First-principles data

| Crystal | Symmetry | Method | Remark | Result |
|---|---|---|---|---|
| monoclinic SrMn3(P2O7)2 | P21/c | r2SCAN+U | - | conventional cell volume (Z = 2) 539.9 Å³ |
| tetragonal Y2Sc5AlN8 | P4/mmm | r2SCAN | - | unit cell volume 191.1 Å³; number of atoms in the cell 16; volume per atom 11.94 Å³ |
| hexagonal Zn3PdGa2Al3 | P-62m | r2SCAN | - | cell volume 142.1 Å³; number of atoms in the cell 9 |
| hexagonal SrMgGa4 | P6/mmm | PET-OMAD-S (machine-learned potential) | - | cell volume V 124.4 Å³; number of formula units Z 1 |
| trigonal NaZr2N3 | P-3m1 | r2SCAN | - | volume of the conventional unit cell (6 atoms) 77.52 Å³ |
| LaIrInGa4 | P4/mmm | PBEsol | - | cell volume 138.8 Å³; number of formula units Z 1; volume per atom 19.83 Å³ |
| monoclinic Th2NAsO | Cm | MACE-MPA-0+D3(BJ) (machine-learned potential) | - | unit cell volume (40 atoms) 777.9 Å³ |
| LiPd2Cu | P4/mmm | r2SCAN | - | unit cell volume (4 atoms) 52.32 Å³; volume per atom 13.08 Å³ |
| cubic tin dioxide | Pa-3 | HSE06 | - | cell volume V (12 atoms) 131.6 Å³ |
| LaTeI | Pnma | r2SCAN+rVV10 | - | cell volume 421.2 Å³; number of formula units Z 4 |
| cubic Ti3TaN | Pm-3m | r2SCAN | - | volume of the unit cell (Z = 1) 72.16 Å³; volume per atom 14.43 Å³ |
| AgInTe2 | I-42d | CHGNet 0.3.0 (machine-learned potential) | - | conventional cell volume 564.2 Å³; number of atoms in the cell 16 |
| orthorhombic Fe8InGaAl6 | Fmmm | PET-OMat-S (machine-learned potential) | - | unit cell volume (64 atoms) 795.3 Å³ |
| monoclinic Y5PdSe4 | C2/m | r2SCAN | - | volume of the conventional unit cell (20 atoms) 484.6 Å³ |
| β-FeB4O7 | - | r2SCAN+U | - | unit cell volume (48 atoms) 369.6 Å³ |
| triclinic Ag2(O2)F3 | P-1 | r2SCAN | - | unit cell volume 97.23 Å³; number of formula units Z 1; volume per atom 13.89 Å³ |
| trigonal Ga3NAs2 | P3m1 | LDA | - | conventional cell volume (6 atoms) 109.5 Å³; volume per atom 18.25 Å³ |
| In2Al2SbAs3 | P-4m2 | vdW-DF3-opt2 | - | cell volume 218.6 Å³; number of formula units Z 1 |
| ZrFe3Co3Ga6 | P-1 | r2SCAN | - | volume of the unit cell 177.1 Å³; number of atoms in the cell 13 |
| rhombohedral LaInSe2 | R-3m | PET-OMAD-S (machine-learned potential) | - | volume of the unit cell (hexagonal axes) 360.0 Å³; number of atoms in the cell 12 |
| tetragonal FePt4Co3 | P-4m2 | MACE-MPA-0 (machine-learned potential) | - | cell volume 109.5 Å³; number of formula units Z 1 |
| monoclinic RuAu3Zn6 | P21/m | r2SCAN | - | volume of the conventional unit cell (Z = 2) 297.4 Å³; volume per atom 14.87 Å³ |
| BaSrNi2Si2 | Imma | MACE-MPA-0 (machine-learned potential) | doubtful: it relaxed to a cell whose proportions differ from the given one's by over 8% | volume of the unit cell 613.1 Å³; number of atoms in the cell 24 |
| orthorhombic cesium lead bromide | Pnma | LDA | - | volume of the conventional unit cell (20 atoms) 685.9 Å³ |